First-principles data

[r²SCAN] orthorhombic GaSc2Ge2 (Immm, #71): reflectance (450 nm) = 52 %, reflectance (550 nm) = 52 %, reflectance (633 nm) = 56 %, reflectance (650 nm) = 55 %